Calculated properties

We ran r2SCAN on YRhIr2B [P4/mmm] and found that its states at the Fermi level is 0.58 per eV per atom.

We ran r2SCAN on Ag$_2$GeMgO$_4$ [I$\bar{4}$] and found that its electron density of states mass is 0.31 m_e, its effective density of conduction states at 300 K is 4.4e+18 per cm³, its distance to the next conduction band is 4.72 eV, its hole mass is 3.4 m_e, its hole density of states mass is 12 m_e and its effective density of valence states at 300 K is 9.8e+20 per cm³.

When HfSn4S8Se2 [C2/m] (-1.5% biaxial strain in the (001) plane) is calculated with r²SCAN+D3(BJ), the longest distance from Se to its first shell of neighbours is 2.689 Å and the strain normal to the (001) plane is 1.528 %.

When CsNaBr2 [P4/nmm] (on the lattice of CsAgBr2) is calculated with PBEsol (remark: doubtful), the hole mass (harmonic mean over directions) is 1.105 m_e.

When Ga$_5$RhY$_3$ [P$\bar{6}$2m] is calculated with r2SCAN, the wavelength (dip in reflectance) is 520 nm and the reflectance (dip in reflectance) is 49 %.

We ran r2SCAN on Al$_3$PtTa$_2$ [R$\bar{3}$m] and found that its nearest neighbours (Pt–Al) is 2.51 Å and its nearest neighbours (Ta–Ta) is 2.92 Å.

We ran r2SCAN on BaO$_4$ [C2/c] (remark: doubtful) and found that its shortest distance between two atoms is 1.298 Å.

We ran PBEsol on Fe$_7$Ga [I4/mmm] and found that its volume is 11.3 Å³/atom.

When K$_2$S$_4$SnSr [I$\bar{4}$2m] (-4.5% biaxial strain in the (001) plane) is calculated with DD-PBE0, the calculated band gap is 3.94 eV.

We ran HSE06 + spin-orbit coupling on holes in Sr2H3I [P-3m1] and found that its Seebeck coefficient at 900 K (doping 1e+18 per cm³) is 575 μV/K, its Seebeck coefficient at 900 K (doping 1e+19 per cm³) is 377 μV/K and its Seebeck coefficient at 900 K (doping 1e+20 per cm³) is 185 μV/K.

When KCaAsCl6 [P312] is calculated with HSE06, the calculated band gap is 4.48 eV.

When Gd$_2$Mn$_2$O$_7$ [Ima2] is calculated with HSE06, the calculated least direct gap is 3.12 eV.

When CsTl2MnBr5 [I4/mcm] is calculated with r²SCAN+U+rVV10, the electrons per atom (filled shells, Cs 5p) is 6.0, the band centre from the valence band top (filled shells, Cs 5p) is -6.86 eV, the electrons per atom (filled shells, Tl 6s) is 1.9, the band centre from the valence band top (filled shells, Tl 6s) is -3.47 eV, the electrons per atom (filled shells, Tl 6p) is 0.8 and the electrons per atom (filled shells, Mn 3d) is 5.2.

When Ru$_4$Sc$_3$Zr [R$\bar{3}$m] is calculated with r2SCAN, the mean interband ε2 from 800 to 2500 nm is 13.

When Co$_3$K$_8$O$_8$ [C2/m] is calculated with HSE06, the calculated least direct gap is 3.57 eV.

When H$_4$O$_2$SSeSi$_2$ [Pc] is calculated with HSE06+BSE, the binding energy of the lowest direct exciton is 1.779 eV, the energy of the lowest bright exciton is 3.492 eV and the refractive index at 589 nm with excitons is 2.076.

When the F$_{\mathrm{Te}}$ defect in Al$_2$SiTe [I$\bar{4}$2d] (in the growth that favours it most) is calculated with r²SCAN+rVV10 with HSE06 band edges (remark: further charges may be stable), the formation energy with Fermi level in mid gap is 2.82 eV.

We ran r2SCAN on KSc$_{17}$Se$_{25}$ [Cm] and found that its energy of formation is -1.92 eV/atom.

We ran r2SCAN on F-type samarium disilicate and found that its elastic constant (C44) is 62.6 GPa, its elastic constant (C55) is 41.2 GPa, its elastic constant (C66) is 25.2 GPa, its elastic constant (C14) is 2.4 GPa, its elastic constant (C15) is 24.3 GPa and its elastic constant (C16) is 7.5 GPa.

We ran r2SCAN on N$_{\mathrm{O}}$–V$_{\mathrm{O}}$ in anatase titania [I4$_1$/amd] (remark: N_O–v_O(+1) is lower with its parts further apart; a level of N_O–v_O may be missing) and found that its metastable transition level above valence band (+2/+1) is 1.02 eV.

When the Fe$_{\mathrm{In}}$ defect in amorphous In$_{40}$O$_{60}$ is calculated with HSE06 (remark: this method failed its lab check; a learned potential made the glass; often metastable), the standard deviation over sites of the transition level above valence band (0/-1) is 0.43 eV.

When the (1 0 1) face of PdPtSr [Imma] (top layer half a layer of Pt, then Sr) is calculated with r2SCAN, the outer atoms move out from slab middle (Pt) is -0.14 Å.

When n-type carriers in BiCuO$_2$ [P2$_1$/m] is calculated with HSE06 + spin-orbit coupling, the Seebeck coefficient at 600 K (doping 1e+18 per cm³) is -496 μV/K, the Seebeck coefficient at 600 K (doping 1e+19 per cm³) is -300 μV/K and the Seebeck coefficient at 600 K (doping 1e+20 per cm³) is -127 μV/K.

We ran r²SCAN+rVV10 on C$_{24}$H$_{36}$F$_3$NO$_2$ [P1] and found that its electrons per atom (filled shells, C 2p) is 2.9, its band centre from the valence band top (filled shells, C 2p) is -4.76 eV, its electrons per atom (filled shells, H 1s) is 0.7, its band centre from the valence band top (filled shells, H 1s) is -4.98 eV, its electrons per atom (filled shells, O 2p) is 4.6 and its band centre from the valence band top (filled shells, O 2p) is -4.28 eV.